Calculated properties

Formula  Space group  Theory  Result
monoclinic Ag3Sb4Te8  C2/m  r2SCAN+rVV10  plasma frequency 2.86 eV; rms Fermi velocity 4.48 ×10⁵ m/s; resistivity times mean free path 29.5 ×10⁻¹⁶ Ω m²; lowest plasma frequency 2.59 eV; highest plasma frequency 3.21 eV; resistivity times mean free path along best axis 24.1 ×10⁻¹⁶ Ω m²
monoclinic EuK2P2S7  C2  r2SCAN+rVV10  plasma frequency 0.47 eV; rms Fermi velocity 0.84 ×10⁵ m/s; resistivity times mean free path 246 ×10⁻¹⁶ Ω m²; lowest plasma frequency 0.15 eV; highest plasma frequency 0.63 eV; resistivity times mean free path along best axis 141 ×10⁻¹⁶ Ω m²
hexagonal intermetallic Hf3Ni2RhGa3  P-62m  r2SCAN  plasma frequency 2.89 eV; rms Fermi velocity 3.70 ×10⁵ m/s; resistivity times mean free path 22.9 ×10⁻¹⁶ Ω m²; lowest plasma frequency 1.18 eV; highest plasma frequency 4.72 eV; resistivity times mean free path along best axis 8.84 ×10⁻¹⁶ Ω m²
La2MgAl  Fm-3m  r2SCAN  plasma frequency 2.30 eV; rms Fermi velocity 2.88 ×10⁵ m/s; resistivity times mean free path 28.8 ×10⁻¹⁶ Ω m²
tetragonal intermetallic Ca5Au4Bi  P4/mmm  r2SCAN  plasma frequency 5.70 eV; rms Fermi velocity 7.20 ×10⁵ m/s; resistivity times mean free path 12.2 ×10⁻¹⁶ Ω m²; lowest plasma frequency 3.59 eV; highest plasma frequency 6.50 eV; resistivity times mean free path along best axis 9.47 ×10⁻¹⁶ Ω m²
orthorhombic AsP2Pd3Sr2  Immm  r2SCAN  plasma frequency 3.03 eV; rms Fermi velocity 4.93 ×10⁵ m/s; resistivity times mean free path 28.2 ×10⁻¹⁶ Ω m²; lowest plasma frequency 1.95 eV; highest plasma frequency 3.58 eV; resistivity times mean free path along best axis 21.0 ×10⁻¹⁶ Ω m²
CoRhGa2  Fm-3m  r2SCAN  plasma frequency 4.88 eV; rms Fermi velocity 6.85 ×10⁵ m/s; resistivity times mean free path 14.6 ×10⁻¹⁶ Ω m²
tetragonal Ag2GaGeSe4  I-4  r2SCAN+rVV10  plasma frequency 1.83 eV; rms Fermi velocity 2.57 ×10⁵ m/s; resistivity times mean free path 38.9 ×10⁻¹⁶ Ω m²; lowest plasma frequency 1.31 eV; highest plasma frequency 2.04 eV; resistivity times mean free path along best axis 31.5 ×10⁻¹⁶ Ω m²
SrLaTe2  P-3m1  r2SCAN+rVV10  plasma frequency 2.60 eV; rms Fermi velocity 4.69 ×10⁵ m/s; resistivity times mean free path 36.7 ×10⁻¹⁶ Ω m²; lowest plasma frequency 0.45 eV; highest plasma frequency 3.16 eV; resistivity times mean free path along best axis 24.8 ×10⁻¹⁶ Ω m²
orthorhombic intermetallic Sr3MgPt3  Cmcm  r2SCAN  plasma frequency 3.19 eV; rms Fermi velocity 4.96 ×10⁵ m/s; resistivity times mean free path 25.5 ×10⁻¹⁶ Ω m²; lowest plasma frequency 2.85 eV; highest plasma frequency 3.39 eV; resistivity times mean free path along best axis 22.0 ×10⁻¹⁶ Ω m²
trigonal intermetallic Sr2In7  P-3m1  r2SCAN  plasma frequency 4.73 eV; rms Fermi velocity 7.72 ×10⁵ m/s; resistivity times mean free path 18.1 ×10⁻¹⁶ Ω m²; lowest plasma frequency 3.42 eV; highest plasma frequency 5.27 eV; resistivity times mean free path along best axis 15.0 ×10⁻¹⁶ Ω m²
monoclinic TlV3S5 (thallium vanadium sulfide)  C2/m  r2SCAN  plasma frequency 0.63 eV; rms Fermi velocity 1.34 ×10⁵ m/s; resistivity times mean free path 178 ×10⁻¹⁶ Ω m²; lowest plasma frequency 0.36 eV; highest plasma frequency 0.86 eV; resistivity times mean free path along best axis 105 ×10⁻¹⁶ Ω m²
tetragonal CaLa5Se8 (calcium lanthanum selenide)  I-4  r2SCAN+rVV10  plasma frequency 1.43 eV; rms Fermi velocity 1.85 ×10⁵ m/s; resistivity times mean free path 46.6 ×10⁻¹⁶ Ω m²; lowest plasma frequency 1.40 eV; highest plasma frequency 1.48 eV; resistivity times mean free path along best axis 44.7 ×10⁻¹⁶ Ω m²
MnCo5  P4/mmm  r2SCAN  plasma frequency 6.14 eV; rms Fermi velocity 4.14 ×10⁵ m/s; resistivity times mean free path 7.69 ×10⁻¹⁶ Ω m²; lowest plasma frequency 6.11 eV; highest plasma frequency 6.20 eV; resistivity times mean free path along best axis 6.93 ×10⁻¹⁶ Ω m²
rhombohedral intermetallic CaCo3  R-3m  r2SCAN  plasma frequency 3.34 eV; rms Fermi velocity 3.42 ×10⁵ m/s; resistivity times mean free path 19.4 ×10⁻¹⁶ Ω m²; lowest plasma frequency 2.67 eV; highest plasma frequency 3.63 eV; resistivity times mean free path along best axis 17.0 ×10⁻¹⁶ Ω m²
tetragonal Zr5H8 (zirconium hydride)  I4/m  r2SCAN  plasma frequency 3.31 eV; rms Fermi velocity 4.22 ×10⁵ m/s; resistivity times mean free path 19.8 ×10⁻¹⁶ Ω m²; lowest plasma frequency 3.17 eV; highest plasma frequency 3.56 eV; resistivity times mean free path along best axis 18.3 ×10⁻¹⁶ Ω m²
orthorhombic Y2CoCuGe4 (yttrium cobalt copper germanide)  Amm2  r2SCAN  plasma frequency 3.71 eV; rms Fermi velocity 5.09 ×10⁵ m/s; resistivity times mean free path 19.5 ×10⁻¹⁶ Ω m²; lowest plasma frequency 2.70 eV; highest plasma frequency 4.23 eV; resistivity times mean free path along best axis 16.0 ×10⁻¹⁶ Ω m²
rhombohedral Pt3AlO8 (platinum aluminum oxide)  R-3m  r2SCAN+rVV10  plasma frequency 0.69 eV; rms Fermi velocity 0.92 ×10⁵ m/s; resistivity times mean free path 106 ×10⁻¹⁶ Ω m²; lowest plasma frequency 0.40 eV; highest plasma frequency 0.80 eV; resistivity times mean free path along best axis 83.9 ×10⁻¹⁶ Ω m²
tetragonal intermetallic La2Pd4Ga3Sn  P-4m2  r2SCAN  plasma frequency 4.22 eV; rms Fermi velocity 4.92 ×10⁵ m/s; resistivity times mean free path 14.7 ×10⁻¹⁶ Ω m²; lowest plasma frequency 2.98 eV; highest plasma frequency 4.72 eV; resistivity times mean free path along best axis 11.6 ×10⁻¹⁶ Ω m²
Ni5InAs  P4/mmm  r2SCAN  plasma frequency 2.84 eV; rms Fermi velocity 4.78 ×10⁵ m/s; resistivity times mean free path 31.3 ×10⁻¹⁶ Ω m²; lowest plasma frequency 2.67 eV; highest plasma frequency 3.14 eV; resistivity times mean free path along best axis 24.7 ×10⁻¹⁶ Ω m²
tetragonal Fe3Co4Ge (iron cobalt germanide)  P4/mmm  r2SCAN  plasma frequency 5.48 eV; rms Fermi velocity 7.60 ×10⁵ m/s; resistivity times mean free path 13.9 ×10⁻¹⁶ Ω m²; lowest plasma frequency 5.45 eV; highest plasma frequency 5.49 eV; resistivity times mean free path along best axis 13.9 ×10⁻¹⁶ Ω m²
orthorhombic intermetallic NiRh3Ga4  Fmmm  r2SCAN  plasma frequency 5.58 eV; rms Fermi velocity 6.57 ×10⁵ m/s; resistivity times mean free path 11.2 ×10⁻¹⁶ Ω m²; lowest plasma frequency 4.19 eV; highest plasma frequency 7.05 eV; resistivity times mean free path along best axis 6.93 ×10⁻¹⁶ Ω m²
tetragonal intermetallic CoBe3  I4/mmm  r2SCAN  plasma frequency 4.75 eV; rms Fermi velocity 8.73 ×10⁵ m/s; resistivity times mean free path 19.5 ×10⁻¹⁶ Ω m²; lowest plasma frequency 3.44 eV; highest plasma frequency 5.28 eV; resistivity times mean free path along best axis 16.3 ×10⁻¹⁶ Ω m²
Zr4SnSe8  R-3m  r2SCAN+rVV10  plasma frequency 2.65 eV; rms Fermi velocity 4.27 ×10⁵ m/s; resistivity times mean free path 30.7 ×10⁻¹⁶ Ω m²; lowest plasma frequency 0.50 eV; highest plasma frequency 3.23 eV; resistivity times mean free path along best axis 20.7 ×10⁻¹⁶ Ω m²
orthorhombic NaAg2CuCl5 (sodium silver copper chloride)  Cmc21  r2SCAN+U+rVV10  plasma frequency 0.52 eV; rms Fermi velocity 0.94 ×10⁵ m/s; resistivity times mean free path 199 ×10⁻¹⁶ Ω m²; lowest plasma frequency 0.10 eV; highest plasma frequency 0.86 eV; resistivity times mean free path along best axis 80.5 ×10⁻¹⁶ Ω m²
Pd5Sb2Se2  C2/m  r2SCAN  plasma frequency 3.45 eV; rms Fermi velocity 4.69 ×10⁵ m/s; resistivity times mean free path 20.3 ×10⁻¹⁶ Ω m²; lowest plasma frequency 2.84 eV; highest plasma frequency 3.78 eV; resistivity times mean free path along best axis 16.8 ×10⁻¹⁶ Ω m²
cubic HgV4Te8 (mercury vanadium telluride)  F-43m  r2SCAN+rVV10  plasma frequency 0.75 eV; rms Fermi velocity 1.38 ×10⁵ m/s; resistivity times mean free path 206 ×10⁻¹⁶ Ω m²; spin polarisation of current -91 %
tetragonal Ca2Pt4Ga3Ge (calcium platinum gallium germanide)  P-4m2  r2SCAN  plasma frequency 3.94 eV; rms Fermi velocity 5.04 ×10⁵ m/s; resistivity times mean free path 16.7 ×10⁻¹⁶ Ω m²; lowest plasma frequency 2.70 eV; highest plasma frequency 4.44 eV; resistivity times mean free path along best axis 13.3 ×10⁻¹⁶ Ω m²
Ta4NiB  P4/mcc  r2SCAN  plasma frequency 2.62 eV; rms Fermi velocity 3.02 ×10⁵ m/s; resistivity times mean free path 23.8 ×10⁻¹⁶ Ω m²; lowest plasma frequency 2.29 eV; highest plasma frequency 3.20 eV; resistivity times mean free path along best axis 16.9 ×10⁻¹⁶ Ω m²
CaPd4CuGa2  R-3m  r2SCAN  plasma frequency 5.69 eV; rms Fermi velocity 6.91 ×10⁵ m/s; resistivity times mean free path 11.2 ×10⁻¹⁶ Ω m²; lowest plasma frequency 4.47 eV; highest plasma frequency 6.21 eV; resistivity times mean free path along best axis 9.52 ×10⁻¹⁶ Ω m²
orthorhombic intermetallic Zr3V2Ga6  Pmmn  r2SCAN  plasma frequency 2.43 eV; rms Fermi velocity 3.16 ×10⁵ m/s; resistivity times mean free path 28.0 ×10⁻¹⁶ Ω m²; lowest plasma frequency 1.58 eV; highest plasma frequency 3.21 eV; resistivity times mean free path along best axis 17.0 ×10⁻¹⁶ Ω m²
rhombohedral intermetallic La6RuIrPt2  R3  r2SCAN  plasma frequency 2.13 eV; rms Fermi velocity 2.78 ×10⁵ m/s; resistivity times mean free path 32.3 ×10⁻¹⁶ Ω m²; lowest plasma frequency 2.13 eV; highest plasma frequency 2.15 eV; resistivity times mean free path along best axis 31.8 ×10⁻¹⁶ Ω m²